With a photodiode's simulation (drift-diffusion, with HSE06's gap and carriers and r2SCAN+rVV10's spectrum), we obtain for Ca1 S2 Sn2 (space group P3̄m1, No. 164) (wavelength: 980, thickness: 1500, diameter: 20, bias: 2, gap: HSE06, bands: hse06) a photodiode bandwidth of 21.59 GHz, a quantum efficiency at 980 nm of 100 %, a bandwidth-efficiency product of 21.59 GHz and a saturation current density of 1259.3 A/cm².
With a photodiode's simulation (drift-diffusion, with HSE06's gap and carriers and r2SCAN+rVV10's spectrum), we obtain for Ba3Ca3Sb2N2 (space group P63/mmc) (remark: for evenly absorbed light, since the calculation absorbs none) a photodiode bandwidth of 2.90 GHz and a saturation current density of 1291.9 A/cm².